Computed values

[r²SCAN] AuIr5Sc6 [Cmmm]: density of electronic states at εF = 0.39 per eV per atom
[r²SCAN+rVV10] YbFrTe2 [R-3m]: density of electronic states at εF = 0.99 per eV per atom
[r²SCAN] Y6C2OSe3 [C2/m]: density of electronic states at εF = 0.33 per eV per atom
[r²SCAN] GaIr3W2 [P4/mmm]: density of electronic states at εF = 0.31 per eV per atom
[r²SCAN] Fe3Zr2Sc [P4/mmm]: density of electronic states at εF = 1.04 per eV per atom
[r²SCAN] Rh5Ti4Sc [P4/mmm]: density of electronic states at εF = 1.04 per eV per atom
[r²SCAN] Zn2Rh4FeV [P4/mmm]: density of electronic states at εF = 0.21 per eV per atom
[r²SCAN] ScBi3O7 [C2221]: density of electronic states at εF = 0.066 per eV per atom
[r²SCAN] Ni3W [Pmmn]: density of electronic states at εF = 0.63 per eV per atom
[r²SCAN] Cu5Pd6Te [Immm]: density of electronic states at εF = 0.32 per eV per atom
[r²SCAN] Al5Fe6Mn [Cmmm]: density of electronic states at εF = 0.62 per eV per atom
[r²SCAN] In6Pd3Ba2 [P-62m]: density of electronic states at εF = 0.45 per eV per atom
[r²SCAN] Pt9Nb2Mg [P4/mmm]: density of electronic states at εF = 0.20 per eV per atom
[r²SCAN+U] GaCu2CaF8 [C2/m]: density of electronic states at εF = 0.50 per eV per atom
[r²SCAN+rVV10] La4CaS5 [I4/m]: density of electronic states at εF = 0.44 per eV per atom
[r²SCAN] RhFeSc2 [P4/mmm]: density of electronic states at εF = 0.85 per eV per atom